HfZr2GeSi2N8 (space group Pm, No. 6) by PET-OMat-S+D3(BJ) (machine-learned potential) => formation energy -1.09 eV atom⁻¹
Ba3Tm2S6 (space group I4/mmm, No. 139) by HSE06 hybrid DFT => formation energy -2.27 eV atom⁻¹